Calculations on Fe7Ir8 [P-3m1] with r2SCAN yield a theoretical density of 15.88 g/cm3, an E_hull (compound itself excluded from the hull) of 80 meV/atom, a cohesive energy of 6.09 eV/atom and a density of states at the Fermi level of 0.44 per eV per atom. Calculations on TlInO₂Cl₂ [P2/c] with r²SCAN+rVV10 yield a theoretical density of 5.82 g/cm3, an E_hull (compound itself excluded from the hull) of 31 meV/atom and a cohesive energy of 3.52 eV/atom. Calculations on LaLuS3 [Pnma] with r2SCAN yield a theoretical density of 5.59 g/cm3, an E_hull (compound itself excluded from the hull) of -13 meV/atom and a cohesive energy of 5.87 eV/atom. With r2SCAN, we obtain for CuCN [Cmc2₁] (spin polarization neglected) a theoretical density of 3.93 g/cm3 and a cohesive energy of 5.01 eV/atom. Experimentally, CuCN (phase not stated) has a density of 2.9 g/cm³ (298 K). With r2SCAN, we obtain for CuMoS₂ [Pc] a theoretical density of 5.60 g/cm3, an E_hull (compound itself excluded from the hull) of 218 meV/atom and a cohesive energy of 4.37 eV/atom. Calculations on chalcopyrite AgAlS2 [I-42d] with r2SCAN yield a theoretical density of 3.89 g/cm3, an E_hull (compound itself excluded from the hull) of -79 meV/atom and a cohesive energy of 4.01 eV/atom. Measurements on AgAlS2 (I-42d) find a density of 3.94 g/cm³ (chalcopyrite). Calculations on Li₆BeN₃ [R-3m] with r2SCAN yield a theoretical density of 1.65 g/cm3, a cohesive energy of 3.28 eV/atom and a density of states at the Fermi level of 0.09 per eV per atom. With r2SCAN, we obtain for YNi₂Zn [Pmma] a theoretical density of 7.10 g/cm3, a cohesive energy of 4.13 eV/atom and a density of states at the Fermi level of 0.70 per eV per atom. With r2SCAN, we obtain for MoPt [P4/mmm] a theoretical density of 15.95 g/cm3, an E_hull (compound itself excluded from the hull) of 72 meV/atom, a cohesive energy of 5.93 eV/atom and a density of states at the Fermi level of 0.88 per eV per atom. In the lab, MoPt (phase not stated) shows a density of 15.7 g/cm³ (approximate). Calculations on Lu2Te7 [C2/m] with r²SCAN+rVV10 yield a theoretical density of 6.86 g/cm3, an E_hull (compound itself excluded from the hull) of 112 meV/atom, a cohesive energy of 3.72 eV/atom and a density of states at the Fermi level of 0.20 per eV per atom. Calculations on TaMnNi2 [I-4m2] with PBE yield a theoretical density of 11.31 g/cm3, an E_hull (compound itself excluded from the hull) of 140 meV/atom, a cohesive energy of 5.55 eV/atom and a density of states at the Fermi level of 0.88 per eV per atom. With vdW-DF3-opt2, we obtain for ZrI₂ [Pnma] a theoretical density of 6.05 g/cm3. With r2SCAN, we obtain for Ac2O2Te [I4/mmm] a theoretical density of 8.24 g/cm3, an E_hull (compound itself excluded from the hull) of -242 meV/atom and a cohesive energy of 6.28 eV/atom. With r²SCAN+rVV10, we obtain for RbBiCo₂O₆ [Cmcm] (spin polarization neglected) a theoretical density of 5.49 g/cm3 and a cohesive energy of 4.39 eV/atom. With r²SCAN+D4, we obtain for Ge2SbTe2 [R3m] a theoretical density of 6.06 g/cm3 and an E_hull (compound itself excluded from the hull) of 47 meV/atom. Calculations on BaSiN₂ [Cmce] with r2SCAN yield a theoretical density of 5.27 g/cm3, an E_hull (compound itself excluded from the hull) of -133 meV/atom and a cohesive energy of 5.44 eV/atom. With PBE, we obtain for TaW3 [Fm-3m] a theoretical density of 18.38 g/cm3, a cohesive energy of 8.42 eV/atom and a density of states at the Fermi level of 0.43 per eV per atom. With r²SCAN+rVV10, we obtain for TlNbO₄ [C2/c] a theoretical density of 8.17 g/cm3, an E_hull (compound itself excluded from the hull) of 45 meV/atom and a cohesive energy of 5.47 eV/atom. With r2SCAN, we obtain for BSO₄F [Cc] a theoretical density of 2.65 g/cm3, an E_hull (compound itself excluded from the hull) of -8 meV/atom and a cohesive energy of 4.93 eV/atom. Calculations on delafossite AgAlO2 [R-3m] with r2SCAN yield a theoretical density of 6.29 g/cm3, an E_hull (compound itself excluded from the hull) of -59 meV/atom and a cohesive energy of 5.22 eV/atom. Calculations on YMgMn₄ [F-43m] with r2SCAN yield a theoretical density of 4.94 g/cm3, a cohesive energy of 3.15 eV/atom and a density of states at the Fermi level of 0.60 per eV per atom. With r2SCAN, we obtain for Ti₃IrB₄ [Pmmm] a theoretical density of 7.81 g/cm3, an E_hull (compound itself excluded from the hull) of 6 meV/atom, a cohesive energy of 6.81 eV/atom and a density of states at the Fermi level of 0.30 per eV per atom. With r2SCAN, we obtain for TbAuBi [P63mc] a theoretical density of 11.56 g/cm3, an E_hull (compound itself excluded from the hull) of 153 meV/atom and a density of states at the Fermi level of 0.35 per eV per atom. Calculations on Ca₃Mg [P4/mmm] with r2SCAN yield a theoretical density of 1.61 g/cm3, an E_hull (compound itself excluded from the hull) of 15 meV/atom, a cohesive energy of 2.02 eV/atom and a density of states at the Fermi level of 1.02 per eV per atom.